1. MnSr$_2$O$_3$ (space group Immm), +1% strain along the [010] axis, no transverse cell relaxation: r2SCAN lowest optical phonon at the zone centre (negative if imaginary) 123.1 cm⁻¹